PtMoHf$_2$ (space group Fm$\bar{3}$m, no. 225) / rMS-RPBEl / unit cell volume 281.8 Å³ / number of formula units Z 4 / volume per atom 17.61 Å³
RbCuC2 (space group P63/mmc) / HSE06 / volume of the conventional unit cell (8 atoms) 251.4 Å³ / volume per atom 31.42 Å³
HgBHS (space group R3m, no. 160) / r²SCAN+rVV10 / volume of the unit cell (hexagonal axes) 190.1 Å³ / number of formula units Z 3
BeOsSi (space group I4mm) / SG4 / unit cell volume 67.41 Å³ / number of atoms in the cell 6 / volume per atom 11.24 Å³
Hf$_2$SiGe (space group Pmn2$_1$, no. 31) / OFR2 / unit-cell volume 137.9 Å³ / number of formula units Z 2
AlLiCu$_4$ (space group C2/m, no. 12) / PET-OMat-S (machine-learned potential) / volume of the conventional unit cell (Z = 2) 147.9 Å³
Pt$_3$Ir (space group P4/mmm, no. 123) / WC / volume of the conventional unit cell 59.59 Å³ / number of atoms in the cell 4
TlInF$_6$ (space group R$\bar{3}$, no. 148) / PET-MAD-S 1.6 (machine-learned potential) (remark: doubtful: it relaxed to a cell whose proportions differ from the given one's by over 8%) / conventional cell volume (hexagonal axes, Z = 3) 359.0 Å³ / volume per atom 14.96 Å³